DFT results

With r2SCAN with HSE06 band edges, we obtain for an Y self-interstitial in hexagonal Y<sub>2</sub>O<sub>2</sub>S [P-3m1, No. 164] a (0/−1) charge transition level above the VBM of 3.99 eV.